Within r2SCAN+rVV10, Cr1 Nb1 Se4 (space group P2/m, no. 10) is found to have an avg. Bader vol. (Cr) of 10.3 Å3, an avg. Bader vol. (Nb) of 13.0 Å3 and an avg. Bader vol. (Se) of 27.7 Å3.
Sb1 Se3 Te1 (space group P21/m, no. 11) was studied in r2SCAN+rVV10, where its avg. Bader vol. (Sb) equals 21.1 Å3, its avg. Bader vol. (Te) equals 30.2 Å3 and its avg. Bader vol. (Se) equals 32.1 Å3.
Within r2SCAN+rVV10, RbMgAsCl6 (space group P312) is found to have an avg. Bader vol. (Rb) of 28.6 Å3, an avg. Bader vol. (Mg) of 5.5 Å3, an avg. Bader vol. (As) of 14.0 Å3 and an avg. Bader vol. (Cl) of 32.3 Å3.
Within r2SCAN+rVV10, Hg1 I1 Te1 (space group C2/m, no. 12) is found to have an avg. Bader vol. (Hg) of 27.9 Å3, an avg. Bader vol. (Te) of 37.0 Å3 and an avg. Bader vol. (I) of 45.2 Å3.
Within r2SCAN+rVV10, Ag2 As1 Au1 Se4 (space group I-4, no. 82) is found to have an avg. Bader vol. (Ag) of 23.4 Å3, an avg. Bader vol. (Au) of 26.6 Å3, an avg. Bader vol. (As) of 19.1 Å3 and an avg. Bader vol. (Se) of 27.9 Å3.
Within r2SCAN, Ga1 Ir1 Pt1 Ti1 (space group I-4m2, no. 119) is found to have an avg. Bader vol. (Ti) of 8.9 Å3, an avg. Bader vol. (Ir) of 19.2 Å3, an avg. Bader vol. (Pt) of 18.8 Å3 and an avg. Bader vol. (Ga) of 11.5 Å3.
Ga1 Ir4 Zn5 (space group C2/m, no. 12) was studied in r2SCAN, where its avg. Bader vol. (Ir) equals 18.4 Å3, its avg. Bader vol. (Zn) equals 10.5 Å3 and its avg. Bader vol. (Ga) equals 10.5 Å3.
Ag1 In3 La3 Rh2 (space group P-62m, no. 189) was studied in r2SCAN, where its avg. Bader vol. (La) equals 22.6 Å3, its avg. Bader vol. (Rh) equals 26.1 Å3, its avg. Bader vol. (Ag) equals 22.9 Å3 and its avg. Bader vol. (In) equals 24.4 Å3.
Within r2SCAN, B1 H4 Tl1 (space group F-43m, no. 216) is found to have an avg. Bader vol. (Tl) of 31.9 Å3, an avg. Bader vol. (B) of 4.1 Å3 and an avg. Bader vol. (H) of 10.1 Å3.
P1 Ta1 V2 (space group Cmcm, no. 63) was studied in r2SCAN, where its avg. Bader vol. (Ta) equals 16.6 Å3, its avg. Bader vol. (V) equals 11.2 Å3 and its avg. Bader vol. (P) equals 16.6 Å3.
Al1 Bi2 Fe1 O6 (space group R3, no. 146) was studied in r2SCAN+U, where its avg. Bader vol. (Bi) equals 17.2 Å3, its avg. Bader vol. (Fe) equals 7.5 Å3, its avg. Bader vol. (Al) equals 3.3 Å3 and its avg. Bader vol. (O) equals 12.3 Å3.
Ba1 Br6 Tl1 Y1 (space group P-31c, no. 163) was studied in r2SCAN+rVV10, where its avg. Bader vol. (Tl) equals 33.7 Å3, its avg. Bader vol. (Ba) equals 29.0 Å3, its avg. Bader vol. (Y) equals 14.7 Å3 and its avg. Bader vol. (Br) equals 43.4 Å3.